According to r2SCAN+rVV10, a bilayer with SnS2 on top of SnSe (remark: unreliable, as it has next to no gap) has an interlayer binding energy per unit area of 18.40 meV/Å², a d_interlayer of 3.266 angstrom and an interfacial dipole step ΔV of 0.63 eV.
According to r2SCAN meta-GGA, spinel HgCr2S4 (at a temperature of 600 K) has a κph of 2.9 W m-1 K-1, a κ_lat without phonon-isotope scattering of 2.9 W m-1 K-1, a lattice thermal conductivity of a polycrystal with 100 nm grains of 2.2 W m-1 K-1, a lattice component of thermal diffusivity of 1.4 mm²/s, a volumetric specific heat at constant volume of 2.06 MJ/(m³ K) and a heat-capacity-weighted mean anharmonic linewidth relative to frequency (%) of 2.4.
According to r2SCAN with HSE06 band edges, a Se vacancy defect in ordered Cd0.125Zn0.875Se (F-43m) (atomic position 16e: 0.87, 0.87, 0.87) (remark: further charges may be stable) has an E(+2/0) - E_VBM of 1.01 eV and an E_CBM - E(+2/0) of 1.21 eV.
At the r2SCAN meta-GGA level, CuAl (P6/mmm) shows a width of the hyperbolic region of 0.00 eV and an interband ε2 averaged over 800–2500 nm of 33.